Simulation summary

Calculations on TiVRhGa (F-43m) with PBEsol yield a total magnetic moment of 2.93 μB per formula unit.
With r²SCAN+rVV10, we obtain for KLaCd2Te2S2 (P-3m1) a net magnetic moment of 0.00 μB per formula unit.